Simulation summary

| Crystal | Space group | Case | Functional | Result |
|---|---|---|---|---|
| MgPt12In3 intermetallic | P4/mmm, #123 | - | DFT (r2SCAN) | interband ε2 (3 eV) 14; interband ε2 (5 eV) 6.6 |
| HfCuAuAl | F-43m | - | DFT (r2SCAN) | elastic constant (C11) 175 GPa; elastic constant (C12) 143 GPa; elastic constant (C44) 53.2 GPa |
| Pr2Ge2O7 | P1, #1 | - | DFT (r2SCAN) | electron effective mass 0.46 m_e |
| hafnium cobalt telluride (Hf3CoTe) | P21/m, #11 | - | DFT (r2SCAN) | unscreened plasma energy of free electrons 2.29 eV; least unscreened plasma energy over polarisations 1.98 eV; lowest plasmon 18.01 eV; sunlight absorbed by an opaque piece 46 %; daylight through a 10 nm film 23 %; width of hyperbolic range 0.00 eV |
| ScNi2Sn intermetallic | P63/mmc, #194 | - | DFT (r2SCAN) | electrons per atom (filled shells, Sn 5p) 3.2; band centre from the Fermi level (filled shells, Sn 5p) -3.36 eV |
| Ir4PdAl5 | P4/mmm | - | DFT (r2SCAN) | states at the Fermi level per eV per atom of its element (Ir 5d) 0.14; states at the Fermi level per eV per atom of its element (Pd 4d) 0.15; states at the Fermi level per eV per atom of its element (Al 3p) 0.084 |
| TiV5W4 intermetallic | P4/mmm, #123 | - | DFT (r2SCAN) | unscreened plasma energy of free electrons 5.57 eV; least unscreened plasma energy over polarisations 3.87 eV; lowest plasmon 16.28 eV; sunlight absorbed by an opaque piece 36 %; daylight through a 10 nm film 19 %; width of hyperbolic range 0.00 eV |
| beta-yttrium borohydride | - | beryllium dopant on a boron site (BeB), chemical potential limit: equilibrium with host decomposition phases | r²SCAN with HSE06 band edges | formation energy with Fermi level in mid gap 1.21 eV |